When monoclinic Al$_{35}$MoN$_{36}$ in Cm, monoclinic is calculated with HSEsol (remark: the magnetic order is undecided), the total spin moment is 3.00 μB per formula unit. When Mg3Cd in P63/mmc is calculated with r2SCAN meta-GGA, the total spin moment is 0.00 μB per formula unit. We ran HSE06 hybrid DFT on rhombohedral HgGa$_4$As$_4$Se in R3m, rhombohedral and found that its total spin moment is 0.00 μB per formula unit. When 4H-SnS$_2$ in P6$_3$mc, hexagonal is calculated with vdW-DF-cx, the total spin moment is 0.00 μB per formula unit. When rhombohedral ScRh$_3$O$_6$ in R3, rhombohedral is calculated with r2SCAN meta-GGA, the total spin moment is 0.00 μB per formula unit. When Sr2ScMnO5F in Pmmm is calculated with r2SCAN meta-GGA (remark: not the ground state), the total spin moment is 3.08 μB per formula unit. We ran DFT (PBE) on tetragonal Cr$_2$Pt$_4$Ge in I4/mmm, tetragonal and found that its total spin moment is 0.00 μB per formula unit. When Li3BiF6 in P21/m is calculated with r2SCAN meta-GGA, the total spin moment is 0.00 μB per formula unit.